crystal; symmetry; method; result
Rh3AcB2; P6/mmm; r²SCAN; "unit cell volume 84.96 Å³; number of formula units Z 1"
CuAg2Ir9; Pm; SevenNet-l3i5 (machine-learned potential); "unit cell volume 178.9 Å³; number of formula units Z 1"
thallous dihydrogen phosphate; Pca21; r2SCAN+rVV10; unit cell volume (Z = 4) 406.1 Å³
In3Lu; Pm-3m; PBE; unit cell volume (4 atoms) 98.35 Å³
RuAcP; P63/mmc; r2SCAN+rVV10; "unit cell volume 131.3 Å³; number of formula units Z 2; volume per atom 21.88 Å³"
Mn4TaHf3; P4/mmm; MACE-MPA-0 (machine-learned potential); "unit cell volume 123.4 Å³; number of atoms in the cell 8"
SnAg3Se3; R-3; r²SCAN; "unit cell volume (hexagonal axes) 998.3 Å³; number of atoms in the cell 42"
NaCl-type radium sulphide; -; r²SCAN; "unit cell volume 290.4 Å³; number of atoms in the cell 8"